Computed values

Pa3NpN7 in Cmcm by DFT (r2SCAN) → Bader partial charge averaged over Pa sites 2.63 e, Bader partial charge averaged over Np sites 2.36 e, Bader partial charge averaged over N sites -1.46 e